[r²SCAN] zirconium manganese carbide (ZrMn2C2) in P-3m1: quadrupole coupling size (Mn) = 24.1 MHz, highest NQR line (Mn) = 7.23 MHz, field gradient Vzz (C) = 0.63 ×10²¹ V/m², field gradient's asymmetry (C) = 0.00
[r²SCAN] V6GaAl2 in P-1: quadrupole coupling size (Al) = 6.23 MHz, highest NQR line (Al) = 1.86 MHz
[r²SCAN] BiInIrO6 in P-31c: quadrupole coupling size (In) = 117 MHz, highest NQR line (In) = 19.5 MHz, field gradient Vzz (O) = 7.30 ×10²¹ V/m², field gradient's asymmetry (O) = 0.83, quadrupole coupling size (O) = 4.52 MHz, highest NQR line (O) = 1.23 MHz
[r²SCAN] CsClF2 in Pnnm: quadrupole coupling size (Cl) = 140 MHz, highest NQR line (Cl) = 70.0 MHz, field gradient Vzz (F) = 22.6 ×10²¹ V/m², field gradient's asymmetry (F) = 0.00
[r²SCAN] Ca-Zr-Zn compound CaZrZn in I4/mmm: quadrupole coupling size (Zr) = 23.1 MHz, highest NQR line (Zr) = 6.94 MHz, field gradient Vzz (Zn) = -0.91 ×10²¹ V/m², field gradient's asymmetry (Zn) = 0.00, quadrupole coupling size (Zn) = 2.68 MHz, highest NQR line (Zn) = 0.803 MHz
[r²SCAN] Sr2Ir4Ge3Sb in P-4m2: quadrupole coupling size (Sb) = 196 MHz, highest NQR line (Sb) = 58.7 MHz
[r2SCAN+U] Cu6IrO8Cl in Fm-3m: quadrupole coupling size (O) = 3.57 MHz, highest NQR line (O) = 1.06 MHz, field gradient Vzz (Cl) = -0.092 ×10²¹ V/m², field gradient's asymmetry (Cl) = 0.00, quadrupole coupling size (Cl) = 0.182 MHz, highest NQR line (Cl) = 0.091 MHz
[r²SCAN] strontium magnesium platinum germanide (Sr2MgPt3Ge4) in P-4m2: quadrupole coupling size (Mg) = 0.961 MHz, highest NQR line (Mg) = 0.288 MHz
[r²SCAN] Tm-Zn-Ga compound TmZnGa in P6_3/mmc: quadrupole coupling size (Ga) = 18.7 MHz, highest NQR line (Ga) = 9.34 MHz
[r2SCAN+rVV10] calcium lanthanum telluride (CaLa2Te2) in P4/mbm: quadrupole coupling size (La) = 30.7 MHz, highest NQR line (La) = 5.98 MHz, field gradient Vzz (Te) = 8.25 ×10²¹ V/m², field gradient's asymmetry (Te) = 0.02
[r2SCAN+rVV10] Rb2GeOSe2 in C2/m: quadrupole coupling size (O) = 5.87 MHz, highest NQR line (O) = 1.59 MHz
[r²SCAN] strontium gallium silicide (SrGa2Si2) in P-3m1: quadrupole coupling size (Ga) = 17.6 MHz, highest NQR line (Ga) = 8.78 MHz, field gradient Vzz (Si) = -1.08 ×10²¹ V/m², field gradient's asymmetry (Si) = 0.00
[r2SCAN+rVV10] Ba-Mg-Ag-Bi compound BaMgAgBi2 in I-4m2: quadrupole coupling size (Bi) = 420 MHz, highest NQR line (Bi) = 67.7 MHz
[r²SCAN] titanium zinc nitride (Ti2ZnN) in Cmcm: quadrupole coupling size (N) = 0.174 MHz, highest NQR line (N) = 0.152 MHz
[r²SCAN] Hf-Ni-Au compound HfNiAu in Cmcm: quadrupole coupling size (Ni) = 11.7 MHz, highest NQR line (Ni) = 5.93 MHz
[r2SCAN+rVV10] KMgInP2 in C2/m: quadrupole coupling size (Mg) = 4.24 MHz, highest NQR line (Mg) = 1.22 MHz, field gradient Vzz (In) = 14.0 ×10²¹ V/m², field gradient's asymmetry (In) = 0.37, quadrupole coupling size (In) = 261 MHz, highest NQR line (In) = 42.9 MHz
[r2SCAN+rVV10] hydrophilite (CaCl2): quadrupole coupling size (Cl) = 8.89 MHz, highest NQR line (Cl) = 4.57 MHz
[r²SCAN] lanthanum nickel zinc germanide (La2Ni3ZnGe4) in P-4m2: quadrupole coupling size (Zn) = 5.66 MHz, highest NQR line (Zn) = 1.70 MHz
[r²SCAN] Ca-Ga-Al compound Ca4Ga2Al in R-3m: quadrupole coupling size (Al) = 0.320 MHz, highest NQR line (Al) = 0.096 MHz
[r²SCAN] Na2CoS2 in Ibam: quadrupole coupling size (Co) = 11.3 MHz, highest NQR line (Co) = 2.42 MHz, field gradient Vzz (S) = -4.70 ×10²¹ V/m², field gradient's asymmetry (S) = 0.28, quadrupole coupling size (S) = 7.89 MHz, highest NQR line (S) = 4.00 MHz
[r²SCAN] Ba-Mg-Zn compound BaMg11Zn in C2/m: quadrupole coupling size (Zn) = 2.57 MHz, highest NQR line (Zn) = 0.689 MHz
[r²SCAN] LiSrY2(BO3)3 in P321: quadrupole coupling size (Sr) = 42.9 MHz, highest NQR line (Sr) = 7.15 MHz, field gradient Vzz (Y) = -9.25 ×10²¹ V/m², field gradient's asymmetry (Y) = 0.96
[r²SCAN] Co2HfGa in P4/mmm: quadrupole coupling size (Hf) = 89.9 MHz, highest NQR line (Hf) = 19.3 MHz, field gradient Vzz (Ga) = 6.35 ×10²¹ V/m², field gradient's asymmetry (Ga) = 0.00, quadrupole coupling size (Ga) = 26.2 MHz, highest NQR line (Ga) = 13.1 MHz
[r²SCAN] double perovskite Sr2CaIrO6: quadrupole coupling size (Ca) = 0.381 MHz, highest NQR line (Ca) = 0.075 MHz
[r²SCAN] Ti-Co-Al compound Ti8CoAl2 in Immm: quadrupole coupling size (Al) = 3.09 MHz, highest NQR line (Al) = 0.844 MHz
[r²SCAN] LaGaAl2 in Ama2: quadrupole coupling size (Ga) = 7.40 MHz, highest NQR line (Ga) = 3.94 MHz
[r²SCAN] rhenium gallium silicide (ReGaSi) in P4/nmm: quadrupole coupling size (Ga) = 15.0 MHz, highest NQR line (Ga) = 7.49 MHz, field gradient Vzz (Si) = -1.62 ×10²¹ V/m², field gradient's asymmetry (Si) = 0.00
[r2SCAN+rVV10] SrZnAsBr in R-3m: quadrupole coupling size (Zn) = 0.392 MHz, highest NQR line (Zn) = 0.117 MHz, field gradient Vzz (As) = -4.66 ×10²¹ V/m², field gradient's asymmetry (As) = 0.00, quadrupole coupling size (As) = 35.0 MHz, highest NQR line (As) = 17.5 MHz
[r2SCAN+rVV10] mercury tantalum sulfide (HgTaS2) in R-3m: quadrupole coupling size (S) = 0.218 MHz, highest NQR line (S) = 0.109 MHz
[r2SCAN+U] cubic Ni3B7O13Cl boracite: quadrupole coupling size (Cl) = 0.040 MHz, highest NQR line (Cl) = 0.020 MHz
[r²SCAN] SrMn2AsP in I4mm: quadrupole coupling size (Mn) = 21.8 MHz, highest NQR line (Mn) = 6.19 MHz, field gradient Vzz (As) = -0.25 ×10²¹ V/m², field gradient's asymmetry (As) = 0.00, quadrupole coupling size (As) = 1.89 MHz, highest NQR line (As) = 0.946 MHz
[r²SCAN] uranium iridium boride (UIrB3) in P6_3/mmc: quadrupole coupling size (B) = 0.761 MHz, highest NQR line (B) = 0.434 MHz